{"compound": "Ca2O2Cl2", "space_group": "C2/m", "method": "r²SCAN+rVV10", "hole density of states mass [m_e]": 4.4, "effective density of valence states at 300 K [per cm³]": 2.3e+20, "distance to the next valence band [eV]": 0.25}
{"compound": "MgGe2Br6", "space_group": "C2/m", "method": "r²SCAN+rVV10", "hole density of states mass [m_e]": 4.6, "effective density of valence states at 300 K [per cm³]": 2.5e+20, "distance to the next valence band [eV]": 0.01}
{"compound": "LiPH2Se2", "space_group": "C2/m", "method": "r²SCAN+rVV10", "hole density of states mass [m_e]": 1.8, "effective density of valence states at 300 K [per cm³]": 6e+19, "distance to the next valence band [eV]": 0.37}
{"compound": "Cu2MoO4(SeO3)", "space_group": "P21/c", "method": "r²SCAN+rVV10", "hole density of states mass [m_e]": 8.3, "effective density of valence states at 300 K [per cm³]": 6e+20, "distance to the next valence band of its spin [eV]": 0.02}